Within r²SCAN, V4Mo3Pd (space group P4/mmm) is found to have a V-site Vzz of -1.34 ×10²¹ V/m², an asymmetry parameter of the electric field gradient at V of 0.91, a magnitude of e²qQ/h at the V site of 1.68 MHz, a frequency of the uppermost V NQR line of 0.328 MHz, a Pd-site Vzz of -0.37 ×10²¹ V/m² and an asymmetry parameter of the electric field gradient at Pd of 0.00.